Simulation summary

SrPb2Se3 (Immm) by r2SCAN+rVV10 -> unit cell volume (Z = 2) 354.2 Å³
LaYO3 (P3m1) by DFT (PBE) -> unit cell volume 76.18 Å³, number of atoms in the cell 5
AuI (P42/ncm) by PBE+D3(BJ) -> unit cell volume (Z = 4) 251.2 Å³
Y2Zn15Ga2 (R-3m) by r2SCAN meta-GGA -> unit cell volume (hexagonal axes) 892.6 Å³, number of formula units Z 3
Pt3Au (Pm-3m) by MACE-MPA-0 (machine-learned potential) -> unit cell volume 64.48 Å³, number of atoms in the cell 4
Hf3S4Te2 (P-3m1) by rVV10 -> unit cell volume (9 atoms) 229.2 Å³
Cu6AlSn (Pmm2) by DFT (PBEsol) -> unit cell volume (8 atoms) 103.2 Å³
Cs2SeI4 (I4/mmm) by r2SCAN meta-GGA -> unit cell volume 739.9 Å³, number of formula units Z 2
Cu4Zn3 (Immm) by HISS -> unit cell volume 178.8 Å³, number of atoms in the cell 14, volume per atom 12.77 Å³
LaZnSbO (P4/nmm) by r2SCAN+rVV10 -> unit cell volume 169.0 Å³, number of atoms in the cell 8
TiNi9Ge2 (P-3m1) by r2SCAN meta-GGA -> unit cell volume (12 atoms) 133.7 Å³
NpIr2Si2 (I4/mmm) by r2SCAN meta-GGA -> unit cell volume 167.6 Å³, number of atoms in the cell 10
FeCo3Pd3 (Cm) by EAM (force field) -> unit cell volume (14 atoms) 180.7 Å³, volume per atom 12.91 Å³
Rb2SbBr6 (Fm-3m) by r2SCAN+rVV10 -> unit cell volume 1194 Å³, number of formula units Z 4
RhAl7 (Pmmm) by MACE-MPA-0 (machine-learned potential) -> unit cell volume (8 atoms) 124.0 Å³
Zr3GeAs (Cmcm) by r2SCAN+D3(BJ) -> unit cell volume (20 atoms) 417.5 Å³